Calculated properties

compound & space group & functional & valence spin splitting [meV] & conduction spin splitting [meV] & conduction spin splitting coefficient α [eV Å] \\
\hline
CsRbMgSn & Amm2 & r²SCAN + SOC & 0.00 & 7 & 0.30 \\
monoclinic Ti3Bi3YO12 & Pc & r²SCAN + SOC & 4 & 40 & 0.50 \\